BaPd intermetallic (Cmcm)
functional: r2SCAN
percent expansion of the a axis for 1% volume expansion: 0.30
Δb/b (%) per 1% ΔV/V: 0.43
percentage lattice strain Δc/c at 1% volume dilatation: 0.27

TaVO4 (I41md)
functional: r2SCAN+U
percent expansion of the a axis for 1% volume expansion: 0.35
percentage lattice strain Δc/c at 1% volume dilatation: 0.30

NiSnO3 (R3c)
functional: r2SCAN+U
percent expansion of the a axis for 1% volume expansion: 0.30
percentage lattice strain Δc/c at 1% volume dilatation: 0.41

LiTi3S6 (P-3m1)
functional: r2SCAN+rVV10
percent expansion of the a axis for 1% volume expansion: 0.18
percentage lattice strain Δc/c at 1% volume dilatation: 0.64

NiTi3S6 (nickel titanium sulfide) (P-31c)
functional: r2SCAN
percent expansion of the a axis for 1% volume expansion: 0.29
percentage lattice strain Δc/c at 1% volume dilatation: 0.42

SrTeO3·H2O (P2_1/c)
functional: r2SCAN+rVV10
percent expansion of the a axis for 1% volume expansion: 0.56
Δb/b (%) per 1% ΔV/V: 0.27
percentage lattice strain Δc/c at 1% volume dilatation: 0.19

Gd7YO12 (gadolinium yttrium oxide) (I2_12_12_1)
functional: r2SCAN
percent expansion of the a axis for 1% volume expansion: 0.33
Δb/b (%) per 1% ΔV/V: 0.34
percentage lattice strain Δc/c at 1% volume dilatation: 0.33

LaGa6 (P4/nbm)
functional: r2SCAN
percent expansion of the a axis for 1% volume expansion: 0.40
percentage lattice strain Δc/c at 1% volume dilatation: 0.20

Co3Ni4 (I4/mmm)
functional: r2SCAN
percent expansion of the a axis for 1% volume expansion: 0.33
percentage lattice strain Δc/c at 1% volume dilatation: 0.35

Hf5ZnSb3 (hafnium zinc antimonide) (P6_3/mcm)
functional: r2SCAN
percent expansion of the a axis for 1% volume expansion: 0.34
percentage lattice strain Δc/c at 1% volume dilatation: 0.31

Sr3Si2B6O16 (P-1)
functional: r2SCAN
percent expansion of the a axis for 1% volume expansion: 0.24
Δb/b (%) per 1% ΔV/V: 0.50
percentage lattice strain Δc/c at 1% volume dilatation: 0.23

mullite-type Bi2Al4O9
functional: r2SCAN
percent expansion of the a axis for 1% volume expansion: 0.40
Δb/b (%) per 1% ΔV/V: 0.31
percentage lattice strain Δc/c at 1% volume dilatation: 0.30